Simulation summary

According to DFT (r2SCAN), ScErO3 (P63cm) has a shear elastic modulus of 79 GPa and an elastic modulus of 204 GPa.
According to DFT (PBE), HoZrS2 (P63/mmc) has a shear elastic modulus of 76 GPa and an elastic modulus of 186 GPa.
At the r2SCAN+rVV10 level, ThPb2XeO4 (P4/mmm) shows a shear elastic modulus of 21 GPa and an elastic modulus of 50 GPa.
At the DFT (PBE) level, MoHf (Pm-3m) shows a shear elastic modulus of 34 GPa and an elastic modulus of 96 GPa.
At the DFT (r2SCAN) level, YNb4N3 (R-3m) shows a shear elastic modulus of 96.6 GPa and an elastic modulus of 255 GPa.
At the DFT (r2SCAN) level, Sn3Ga2Cs2O10 (C2/m) shows a shear elastic modulus of 52 GPa and an elastic modulus of 137 GPa.
At the DFT (r2SCAN) level, Ga4InOsZr (P4/mmm) shows a shear elastic modulus of 47 GPa and an elastic modulus of 124 GPa.
At the DFT (r2SCAN) level, IrAu4Zn5 (P4mm) shows a shear elastic modulus of 29 GPa and an elastic modulus of 82 GPa.
According to DFT (r2SCAN), Ni2VTaB6 (Amm2) has a shear elastic modulus of 169 GPa and an elastic modulus of 418 GPa.
At the DFT (PBE) level, MgTmLa2 (P4/mmm) shows a shear elastic modulus of 18 GPa and an elastic modulus of 45 GPa.
According to r2SCAN+U, NiMg4O5 (I4/m) has a shear elastic modulus of 130 GPa and an elastic modulus of 312 GPa.
At the DFT (r2SCAN) level, YNaF4 (P3) shows a shear elastic modulus of 45 GPa and an elastic modulus of 114 GPa.
At the DFT (r2SCAN) level, Sn2Ti6B (P-62m) shows a shear elastic modulus of 80.3 GPa and an elastic modulus of 199 GPa.
According to DFT (PBE), Re4PrSi2 (Pnnm) has a shear elastic modulus of 103.1 GPa and an elastic modulus of 269 GPa.
At the DFT (r2SCAN) level, Ir3AsS4 (Cc) shows a shear elastic modulus of 101 GPa and an elastic modulus of 255 GPa.
At the DFT (r2SCAN) level, In5CoCe (P4/mmm) shows a shear elastic modulus of 40.2 GPa and an elastic modulus of 100 GPa.
According to DFT (r2SCAN), Co4Ga4Ge (R-3m) has a shear elastic modulus of 89 GPa and an elastic modulus of 230 GPa.
According to DFT (r2SCAN), NiSi2P3 (Imm2) has a shear elastic modulus of 62 GPa and an elastic modulus of 158 GPa.
At the DFT (r2SCAN) level, NbVF6 (Fm-3m) shows a shear elastic modulus of 29 GPa and an elastic modulus of 79 GPa.
According to DFT (r2SCAN), TlPd5Sb (P4/mmm) has a shear elastic modulus of 45 GPa and an elastic modulus of 123 GPa.
At the DFT (r2SCAN) level, AlLiO2 (P2/m) shows a shear elastic modulus of 133 GPa and an elastic modulus of 319 GPa.
According to r2SCAN+rVV10, BaMg2Bi2 (P-3m1) has a shear elastic modulus of 25 GPa and an elastic modulus of 61 GPa.
According to DFT (r2SCAN), Ni5EuH4 (Cmmm) has a shear elastic modulus of 57 GPa and an elastic modulus of 150 GPa.
According to DFT (r2SCAN), PtOs3 (P63/mmc) has a shear elastic modulus of 183 GPa and an elastic modulus of 475 GPa.
According to DFT (PBE), ZnTi2B2 (P-6m2) has a shear elastic modulus of 44 GPa and an elastic modulus of 121 GPa.
At the DFT (r2SCAN) level, BaCu3Au2 (P6/mmm) shows a shear elastic modulus of 28 GPa and an elastic modulus of 76 GPa.
At the DFT (r2SCAN) level, Ni2MnTa6 (I4/mcm) shows a shear elastic modulus of 73.4 GPa and an elastic modulus of 197 GPa.
According to DFT (r2SCAN), GaFe4B4 (Immm) has a shear elastic modulus of 129.7 GPa and an elastic modulus of 327 GPa.
According to DFT (r2SCAN), IrLaSi (P213) has a shear elastic modulus of 23 GPa and an elastic modulus of 66 GPa.
At the r2SCAN+rVV10 level, PdZnCs2F6 (Fm-3m) shows a shear elastic modulus of 37 GPa and an elastic modulus of 96 GPa.
At the r2SCAN+rVV10 level, tetragonal InTlTe2 (I4/mcm) shows a shear elastic modulus of 16 GPa and an elastic modulus of 40 GPa.
At the DFT (r2SCAN) level, ZnGd2Si3 (P63/mmc) shows a shear elastic modulus of 62 GPa and an elastic modulus of 151 GPa.